compound	space group	functional	result
Lu2YN3	Immm	DFT (r2SCAN)	density 9.68 g/cm³; energy above competing phases 10 meV/atom; cohesive energy 6.55 eV/atom
RuRhNiIr	Cmm2	DFT-PBEsol	density of states within about 0.2 eV of the Fermi level 1.697 states/eV per atom; mean Fermi velocity 3.027 10⁵ m/s